First-principles data

We ran r2SCAN on TiRb2Si6O15 (Cc) (remark: signs depend on the cell's orientation) and found that its electronic contribution to the Pockels coefficient r11 is -0.12 pm/V, its electronic contribution to the Pockels coefficient r21 is 0.02 pm/V, its electronic contribution to the Pockels coefficient r51 is 0.13 pm/V, its electronic contribution to the Pockels coefficient r31 is -0.08 pm/V, its electronic contribution to the Pockels coefficient r23 is 0.05 pm/V and its electronic contribution to the Pockels coefficient r62 is 0.02 pm/V.